{"compound": "SnSc₄O", "space_group": "C2/c, monoclinic", "method": "r2SCAN", "atomic volume [Å³ per atom]": 19.4}
{"compound": "SrB6", "space_group": "Pm-3m", "method": "LDA", "atomic volume [Å³ per atom]": 10.1}
{"compound": "Mo₂AgScO₈", "space_group": "P-3m1, trigonal", "method": "PBEsol", "atomic volume [Å³ per atom]": 15.3}
{"compound": "GaNiAgSc", "space_group": "P-6m2, hexagonal", "method": "PET-OMat-S (machine-learned potential)", "atomic volume [Å³ per atom]": 16.7}
{"compound": "Ru₂Ta₃", "space_group": "Cmmm, orthorhombic", "system": "no spin", "method": "r2SCAN", "atomic volume [Å³ per atom]": 16.1}
{"compound": "Ga₁₂RhSc₄", "space_group": "Im-3m, cubic", "method": "r2SCAN", "atomic volume [Å³ per atom]": 16.9}
{"compound": "Pb₂RuSrO₆", "space_group": "R-3, rhombohedral", "method": "PBEsol", "atomic volume [Å³ per atom]": 14.5}
{"compound": "Zn3H2I4", "space_group": "Fdd2", "method": "HSE06", "atomic volume [Å³ per atom]": 37.3}